{"compound": "Ga3In3N3PAs2", "space_group": "P1", "method": "SevenNet-l3i5 (machine-learned potential)", "volume of the conventional unit cell [Å³]": 227.2, "number of atoms in the cell": 12}
{"compound": "GaCo4Hf3", "space_group": "P4/mmm", "method": "GGA-PBEsol", "volume of the conventional unit cell (8 atoms) [Å³]": 113.3}
{"compound": "RbAgO2", "space_group": "Pmmm", "method": "r²SCAN", "volume of the conventional unit cell [Å³]": 69.30, "number of formula units Z": 1}
{"compound": "Cu2LiAsS4", "space_group": "I-42m", "method": "HSE", "volume of the conventional unit cell [Å³]": 305.7, "number of atoms in the cell": 16, "volume per atom [Å³]": 19.10}
{"compound": "Mo (molybdenum)", "space_group": "Im-3m", "method": "GGA-PBEsol", "volume of the conventional unit cell (2 atoms) [Å³]": 30.60}
{"compound": "CaTa2Pb2", "space_group": "P4/nmm", "method": "MACE-MPA-0 (machine-learned potential)", "volume of the conventional unit cell (Z = 2) [Å³]": 250.0}
{"compound": "Sc6Bi2PS3", "space_group": "C2/m", "method": "PET-OMAD-S (machine-learned potential)", "volume of the conventional unit cell [Å³]": 483.2, "number of atoms in the cell": 24, "volume per atom [Å³]": 20.13}
{"compound": "zinc-blende boron monophosphide", "space_group": "F-43m", "method": "GGA-PBEsol", "volume of the conventional unit cell [Å³]": 92.39, "number of atoms in the cell": 8}